First-principles data

Within PBEsol, CoNi3Ge2Si2 in Pm is found to have a volume of the conventional unit cell of 98.76 Å³ and a number of formula units Z of 1.